Simulation summary

HSE06 predicts that K2Li2ThS4(010) surface (C2/m) (4.1 Å film) has a computed band gap of 3.66 eV. r²SCAN+D4 predicts that BaCa5Ga2O2 (I4/mmm) has a computed band gap of 0.00 eV. HSE06 predicts that Ba4NiRe2O12 (R-3m) has a computed band gap of 3.39 eV. HSE06 gives Ti4N2PAs (P-6m2) a computed band gap of 0.00 eV.